Simulation summary

## CuPtS2 in Pmna
HSE06 hybrid DFT results
theoretical band gap in the presence of spin-orbit coupling: 0.00 eV

## Ba8AuN2 in C2/m
r²SCAN+rVV10 results
theoretical band gap in the presence of spin-orbit coupling: 0.00 eV